formula, space group, case, functional, remark, result
AuSeCl7, P21/c, -, r²SCAN+rVV10, -, E_hull 0.0 meV/atom; cohesive energy per atom 2.25 eV/atom; density 3.64 g/cm³; E_form (SOC) -0.513 eV/atom
stannite-type Cu2HgSnTe4, -, tin antisite on the copper site (SnCu), r²SCAN+rVV10 with HSE06 band edges, further charges may be stable, number of unpaired electrons in the +2 charge state 1; number of unpaired electrons in the +1 charge state 0.00
FeTa2S6, Cm, -, r²SCAN+rVV10, -, vibrational free energy at 50 K 49 meV/atom; vibrational free energy at 100 K 47 meV/atom; vibrational free energy at 200 K 36 meV/atom; vibrational free energy at 298 K 16 meV/atom; vibrational free energy at 600 K -86 meV/atom; vibrational free energy at 1000 K -279 meV/atom
MgV2Rh3, P4/mmm, -, r²SCAN, -, real part of the dielectric function at 633 nm -3.3; imaginary part of the dielectric constant at a wavelength of 633 nm 29
Ca3LaMn4O12, Pm, -, HSE06, -, magnitude of the largest Mn magnetic moment within atomic spheres 2.88 Bohr magnetons
Ta2Se3(10-1) [P21/m] contact to Cu3TaS4(110) [P-43m], -, -, r²SCAN+rVV10 with HSE06 band edges, this method failed a lab check: a barrier's change between two metals on one substrate, E_c − E_F at the interface 2.08 eV; E_F − E_v at the interface 0.770 eV
YNiIr2B2, Cmmm, -, r²SCAN, "metallic, and in good metals electrons carry most of the heat", Pugh's ratio B/G 1.75; longitudinal sound velocity v_L 5.86 km s⁻¹; S-wave velocity V_S 3.34 km s⁻¹; average sound velocity 3.71 km s⁻¹; Θ_D 475 K; minimum lattice thermal conductivity 1.3 W m-1 K-1
Sc3Ni2Os4, I41/amd, -, r²SCAN, -, shear modulus G 68 GPa; tensile modulus 185 GPa
amorphous Ge72Si15Bi13 oxide, -, -, r²SCAN+rVV10, a learned potential made the glass; the cells have voids, minimum thermal conductivity κ_min at 300 K from the Cahill model 0.65 W m-1 K-1; high-temperature k_min from the Cahill model 0.68 W m-1 K-1; v_L 3.60 km s⁻¹; shear wave velocity 2.09 km s⁻¹
ScAuGe, P-62m, -, r²SCAN, -, Sc 3d PDOS per atom integrated over occupied states 1.9; Sc 3d-band center vs. E_F (occupied states) -2.43 eV; Au 5d PDOS per atom integrated over occupied states 9.6; Au 5d-band center vs. E_F (occupied states) -5.57 eV; Ge 4s PDOS per atom integrated over occupied states 1.5; Ge 4s-band center vs. E_F (occupied states) -9.38 eV
Ga2TaAsO8, Cmmm, "biaxial ε_∥ = -2.4%, (010) plane", DSH+SOC, -, calculated minimum direct band gap 4.634 eV
Sn2SeS, Pmc21, -, r²SCAN+rVV10, -, calculated minimum direct energy gap 1.18 eV; calculated band-gap energy (incl. SOC) 0.71 eV